With r2SCAN meta-GGA, we obtain for rhombohedral Cu4ScP2 (space group R-3m) a scandium 3d density of states at the Fermi energy per eV per scandium atom of 0.50, a copper 3d density of states at the Fermi energy per eV per copper atom of 0.040 and a phosphorus 3p density of states at the Fermi energy per eV per phosphorus atom of 0.10.
With r2SCAN meta-GGA, we obtain for orthorhombic Sc5As2S (space group Pnma) a scandium 3d density of states at the Fermi energy per eV per scandium atom of 0.87, an arsenic 4s density of states at the Fermi energy per eV per arsenic atom of 0.006, an arsenic 4p density of states at the Fermi energy per eV per arsenic atom of 0.055 and a sulfur 3p density of states at the Fermi energy per eV per sulfur atom of 0.046.
With r2SCAN meta-GGA, we obtain for orthorhombic FeYSi (space group Pnma) an yttrium 4d density of states at the Fermi energy per eV per yttrium atom of 0.37, an iron 3d density of states at the Fermi energy per eV per iron atom of 0.56 and a silicon 3p density of states at the Fermi energy per eV per silicon atom of 0.12.
Calculations on tetragonal Ag3Sc2Y (space group P4/mmm) with r2SCAN meta-GGA yield an yttrium 4d density of states at the Fermi energy per eV per yttrium atom of 0.81, a scandium 3d density of states at the Fermi energy per eV per scandium atom of 0.91 and a silver 4d density of states at the Fermi energy per eV per silver atom of 0.062.
With r2SCAN meta-GGA, we obtain for monoclinic Sc5YSe6 (space group C2/m) an yttrium 4d density of states at the Fermi energy per eV per yttrium atom of 0.74, a scandium 3d density of states at the Fermi energy per eV per scandium atom of 1.06 and a selenium 4p density of states at the Fermi energy per eV per selenium atom of 0.068.
With r2SCAN+rVV10, we obtain for monoclinic In2CuTe4 (space group C2/m) a copper 3d density of states at the Fermi energy per eV per copper atom of 0.22, an indium 5s density of states at the Fermi energy per eV per indium atom of 0.034, an indium 5p density of states at the Fermi energy per eV per indium atom of 0.032, a tellurium 5s density of states at the Fermi energy per eV per tellurium atom of 0.012 and a tellurium 5p density of states at the Fermi energy per eV per tellurium atom of 0.23.
With r2SCAN meta-GGA, we obtain for tetragonal Co4DyB4 (space group P42/nmc) a dysprosium 5d density of states at the Fermi energy per eV per dysprosium atom of 0.29, a cobalt 3d density of states at the Fermi energy per eV per cobalt atom of 0.55 and a boron 2p density of states at the Fermi energy per eV per boron atom of 0.17.
With r2SCAN meta-GGA, we obtain for Pa2S3 (space group Pnma) a protactinium 6d density of states at the Fermi energy per eV per protactinium atom of 0.27, a protactinium 5f density of states at the Fermi energy per eV per protactinium atom of 0.95 and a sulfur 3p density of states at the Fermi energy per eV per sulfur atom of 0.024.
Calculations on tetragonal Au2LaGe2 (space group P4/nmm) with r2SCAN meta-GGA yield a lanthanum 5d density of states at the Fermi energy per eV per lanthanum atom of 0.44, a lanthanum 4f density of states at the Fermi energy per eV per lanthanum atom of 0.092, a gold 5d density of states at the Fermi energy per eV per gold atom of 0.096, a germanium 4s density of states at the Fermi energy per eV per germanium atom of 0.038 and a germanium 4p density of states at the Fermi energy per eV per germanium atom of 0.28.
With r2SCAN meta-GGA, we obtain for tetragonal Al2AuTi3 (space group P4/mmm) a titanium 3d density of states at the Fermi energy per eV per titanium atom of 0.94, a gold 5d density of states at the Fermi energy per eV per gold atom of 0.12 and an aluminum 3p density of states at the Fermi energy per eV per aluminum atom of 0.15.
With r2SCAN+U, we obtain for BaMnAsO6 (space group P312) a barium 5d density of states at the Fermi energy per eV per barium atom of 0.014, a manganese 3d density of states at the Fermi energy per eV per manganese atom of 0.21, an arsenic 4s density of states at the Fermi energy per eV per arsenic atom of 0.00, an arsenic 4p density of states at the Fermi energy per eV per arsenic atom of 0.003 and an oxygen 2p density of states at the Fermi energy per eV per oxygen atom of 0.17.
With r2SCAN meta-GGA, we obtain for orthorhombic ZnCo3Zr4 (space group Pmm2) a zirconium 4d density of states at the Fermi energy per eV per zirconium atom of 0.69, a cobalt 3d density of states at the Fermi energy per eV per cobalt atom of 0.36 and a zinc 3d density of states at the Fermi energy per eV per zinc atom of 0.014.
With r2SCAN meta-GGA, we obtain for hexagonal Al3AuNb2 (space group P63/mmc) a niobium 4d density of states at the Fermi energy per eV per niobium atom of 0.59, a gold 5d density of states at the Fermi energy per eV per gold atom of 0.078 and an aluminum 3p density of states at the Fermi energy per eV per aluminum atom of 0.096.
With r2SCAN meta-GGA, we obtain for rhombohedral Sn4Rh2Mg (space group R-3m) a rhodium 4d density of states at the Fermi energy per eV per rhodium atom of 0.41, a tin 5s density of states at the Fermi energy per eV per tin atom of 0.065 and a tin 5p density of states at the Fermi energy per eV per tin atom of 0.40.
Calculations on orthorhombic In5ZnBa6 (space group Cmmm) with r2SCAN meta-GGA yield a barium 5d density of states at the Fermi energy per eV per barium atom of 0.60, a zinc 3d density of states at the Fermi energy per eV per zinc atom of 0.004, an indium 5s density of states at the Fermi energy per eV per indium atom of 0.047 and an indium 5p density of states at the Fermi energy per eV per indium atom of 0.96.
Calculations on rhombohedral Pd6Gd2Si (space group R-3m) with r2SCAN meta-GGA yield a gadolinium 5d density of states at the Fermi energy per eV per gadolinium atom of 0.43, a gadolinium 4f density of states at the Fermi energy per eV per gadolinium atom of 0.025, a palladium 4d density of states at the Fermi energy per eV per palladium atom of 0.12 and a silicon 3p density of states at the Fermi energy per eV per silicon atom of 0.36.
With r2SCAN meta-GGA, we obtain for cubic GaAgBa (space group P213) a barium 5d density of states at the Fermi energy per eV per barium atom of 0.30, a silver 4d density of states at the Fermi energy per eV per silver atom of 0.025, a gallium 4s density of states at the Fermi energy per eV per gallium atom of 0.013 and a gallium 4p density of states at the Fermi energy per eV per gallium atom of 0.33.
With r2SCAN meta-GGA, we obtain for orthorhombic Al3Ga3Sc2 (space group Pmmm) a scandium 3d density of states at the Fermi energy per eV per scandium atom of 0.52, a gallium 4s density of states at the Fermi energy per eV per gallium atom of 0.064, a gallium 4p density of states at the Fermi energy per eV per gallium atom of 0.17 and an aluminum 3p density of states at the Fermi energy per eV per aluminum atom of 0.19.
With r2SCAN meta-GGA, we obtain for tetragonal SnBa4P (space group P4/mmm) a barium 5d density of states at the Fermi energy per eV per barium atom of 0.33, a tin 5s density of states at the Fermi energy per eV per tin atom of 0.014, a tin 5p density of states at the Fermi energy per eV per tin atom of 0.075 and a phosphorus 3p density of states at the Fermi energy per eV per phosphorus atom of 0.033.
Calculations on TiCrSb (space group Pnma) with r2SCAN meta-GGA yield a titanium 3d density of states at the Fermi energy per eV per titanium atom of 0.49, a chromium 3d density of states at the Fermi energy per eV per chromium atom of 0.23, an antimony 5s density of states at the Fermi energy per eV per antimony atom of 0.005 and an antimony 5p density of states at the Fermi energy per eV per antimony atom of 0.042.
Calculations on tetragonal Ga5CoEr (space group P4/mmm) with r2SCAN meta-GGA yield an erbium 5d density of states at the Fermi energy per eV per erbium atom of 0.28, a cobalt 3d density of states at the Fermi energy per eV per cobalt atom of 0.50, a gallium 4s density of states at the Fermi energy per eV per gallium atom of 0.030 and a gallium 4p density of states at the Fermi energy per eV per gallium atom of 0.16.
Calculations on Y4As2PSe (space group P2/m) with r2SCAN meta-GGA yield an yttrium 4d density of states at the Fermi energy per eV per yttrium atom of 0.33, an arsenic 4s density of states at the Fermi energy per eV per arsenic atom of 0.002, an arsenic 4p density of states at the Fermi energy per eV per arsenic atom of 0.063, a phosphorus 3p density of states at the Fermi energy per eV per phosphorus atom of 0.060 and a selenium 4p density of states at the Fermi energy per eV per selenium atom of 0.048.
With r2SCAN meta-GGA, we obtain for cubic NpSrCs2O6 (space group Fm-3m) a strontium 4d density of states at the Fermi energy per eV per strontium atom of 0.14, a neptunium 6d density of states at the Fermi energy per eV per neptunium atom of 0.001, a neptunium 5f density of states at the Fermi energy per eV per neptunium atom of 0.72 and an oxygen 2p density of states at the Fermi energy per eV per oxygen atom of 1.46.
Calculations on orthorhombic AuY (space group Pnma) with r2SCAN meta-GGA yield an yttrium 4d density of states at the Fermi energy per eV per yttrium atom of 1.05 and a gold 5d density of states at the Fermi energy per eV per gold atom of 0.056.